Calculated properties

According to rSCAN, SnSi7 (P-4m2) has a unit cell volume of 173.3 Å³, a number of formula units Z of 1 and a volume per atom of 21.67 Å³.